According to r2SCAN+rVV10, manganese(II) telluride in F-43m has a unit cell volume (Z = 4) of 246.8 Å³.
At the DFT (PBEsol) level, awaruite (Ni3Fe) shows a volume of the conventional unit cell of 42.46 Å³ and a number of atoms in the cell of 4.
At the GFN1-xTB (tight binding) level, ordered InSb0.25As0.75 in P3m1 shows a unit cell volume (8 atoms) of 237.2 Å³ and a volume per atom of 29.65 Å³.
At the DFT (PBE) level, Ba2ZrS4 in I4/mmm shows a cell volume of 396.9 Å³ and a number of atoms in the cell of 14.
According to r2SCAN+rVV10, tantalum diarsenide in C2/m has a volume of the unit cell (12 atoms) of 214.6 Å³ and a volume per atom of 17.88 Å³.
At the r2SCAN meta-GGA level, Hf3RhCu2 in Cmmm shows a unit cell volume (12 atoms) of 202.3 Å³.
At the r2SCAN meta-GGA level, ordered CdSe0.5Te0.5 in Pmmn shows a volume of the unit cell (8 atoms) of 206.8 Å³.
According to DFT (PBEsol), Mn3NiAl4 in Pmmm has a volume of the conventional unit cell of 96.96 Å³ and a number of formula units Z of 1.
According to DFT-LDA, Ni16GaSi31 in I-43m has a unit cell volume of 1227 Å³ and a number of atoms in the cell of 96.
According to DFT (PBEsol), LiBr in F-43m has a volume of the conventional unit cell (Z = 4) of 195.8 Å³.
According to PET-MAD-S 1.6 (machine-learned potential), Rh3Pt in I4/mmm has a unit cell volume (8 atoms) of 113.2 Å³.
According to r2SCAN+rVV10, LaInBiAs in P21/m has a cell volume (8 atoms) of 225.2 Å³ and a volume per atom of 28.15 Å³.
According to r2SCAN+SOC, nickel germanide in P213 has a unit cell volume of 102.0 Å³, a number of formula units Z of 4 and a volume per atom of 12.75 Å³.
At the PET-OMAD-S (machine-learned potential) level, KCdI3 in Pm-3m shows a unit cell volume (Z = 1) of 201.3 Å³ and a volume per atom of 40.27 Å³.
According to MACE-MPA-0 (machine-learned potential), MnVB6 in Cm has a unit cell volume of 120.6 Å³ and a number of formula units Z of 2.
According to DFT-LDA, ZrSeS in P3m1 has a volume of the conventional unit cell of 66.96 Å³ and a number of atoms in the cell of 3.